Simulation summary

formula & symmetry & theory & remark & result \\
\hline
Mo₂Si₃V & Amm2 & MS1 & - & unit cell volume 164.8 Å³; number of atoms in the cell 12 \\
As₆In₈PSb & Pmm2 & PET-OMAD-S (machine-learned potential) & - & unit cell volume 457.8 Å³; number of formula units Z 1 \\
Bi₃InS₆ & P2₁/m & r2SCAN+rVV10 & - & unit cell volume 507.0 Å³; number of atoms in the cell 20 \\
AgAlSiTe₄ & I4̄ & PBEsol & - & unit cell volume (Z = 2) 413.4 Å³; volume per atom 29.53 Å³ \\
Al₆Mg₅O₁₄ & Pmma & r²SCAN & - & unit cell volume 472.0 Å³; number of atoms in the cell 50 \\
CsHgNaS₂ & I4̄m2 & PBEsol & - & unit cell volume (Z = 2) 269.8 Å³ \\
AgCuO₂ & C2/m & PBEsol & - & unit cell volume (Z = 2) 95.05 Å³ \\
S₆Ta₃Ti & P6₃22 & r2SCAN+rVV10 & - & unit cell volume 355.6 Å³; number of formula units Z 2; volume per atom 17.78 Å³ \\
L21 GeMnRh₂ & - & PET-OMATPES (a learned potential that was trained on r2SCAN), at its own relaxed structure and not DFT's & - & unit cell volume (Z = 4) 220.3 Å³ \\
As₂S₂Se & Immm & LDA & - & unit cell volume 213.0 Å³; number of formula units Z 2 \\
Ba3SrO4 & Pm-3m & CHGNet 0.3.0 (machine-learned potential) & - & unit cell volume (8 atoms) 168.7 Å³ \\
trirhenium nonachloride & R3̄m & r2SCAN0 & - & unit cell volume (hexagonal axes) 1984 Å³; number of atoms in the cell 72 \\
Ag₃Br₂F₆Pb & C2/m & r²SCAN & - & unit cell volume (24 atoms) 444.0 Å³ \\
IrRhZnSi & F-43m & r2SCAN+rVV10+SOC & - & unit cell volume 205.5 Å³; number of formula units Z 4 \\
Ni₂Np & R3̄m & PET-OMat-S (machine-learned potential) & doubtful: it relaxed to a cell whose proportions differ from the given one's by over 8% & unit cell volume (hexagonal axes, Z = 6) 259.6 Å³ \\
Ag₂CoO₄Si & I4̄2m & N12 & - & unit cell volume (Z = 2) 201.4 Å³; volume per atom 12.59 Å³ \\
Ag2CuMnO4 & P2/m & r2SCAN+U & - & unit cell volume 95.92 Å³; number of atoms in the cell 8; volume per atom 11.99 Å³ \\
ScAlN2 & R-3m & PET-OMAD-S (machine-learned potential) & - & unit cell volume (hexagonal axes) 116.7 Å³; number of formula units Z 3; volume per atom 9.729 Å³ \\
BrInO₄Sb₂ & P4/mmm & r²SCAN & - & unit cell volume 126.4 Å³; number of atoms in the cell 8; volume per atom 15.80 Å³ \\
CoMnNi & P3m1 & PBEsol & - & unit cell volume 32.22 Å³; number of atoms in the cell 3 \\
AlB₂Ni₂ & Cmmm & MACE-MPA-0 (machine-learned potential) & - & unit cell volume 92.72 Å³; number of atoms in the cell 10; volume per atom 9.272 Å³ \\
F₂LiNa & P4/mmm & r²SCAN & - & unit cell volume 41.52 Å³; number of formula units Z 1 \\
Bi₃SbSe₃Te₃ & Cm & PBE+D3 & - & unit cell volume 633.0 Å³; number of atoms in the cell 20 \\
InPt₂Sr₂ & C2/c & PET-OMat-S (machine-learned potential) & - & unit cell volume 516.5 Å³; number of atoms in the cell 20 \\
AlIr₇ & Fm3̄m & optB86b-vdW & - & unit cell volume (Z = 4) 456.8 Å³ \\
CuGaHg₂S₄ & Cm & HSE06 & - & unit cell volume (16 atoms) 371.5 Å³ \\
B₂Os₅W & P6̄m2 & r²SCAN & - & unit cell volume 99.36 Å³; number of formula units Z 1 \\
Sn2ZrS3Te3 & P3m1 & r2SCAN+rVV10 & - & unit cell volume (9 atoms) 247.1 Å³; volume per atom 27.45 Å³ \\
AgTa₃ & Pm3̄n & EAM (force field) & - & unit cell volume 149.4 Å³; number of formula units Z 2 \\
lead monotelluride & P6₃/mmc & PBE & - & unit cell volume (Z = 2) 143.9 Å³; volume per atom 35.98 Å³ \\
sodium octaborate & P2₁/c & r²SCAN & - & unit cell volume (Z = 4) 961.4 Å³; volume per atom 10.45 Å³ \\
Br₄Cl₂CsHfLi & C2 & PBEsol & - & unit cell volume (18 atoms) 622.7 Å³; volume per atom 34.59 Å³ \\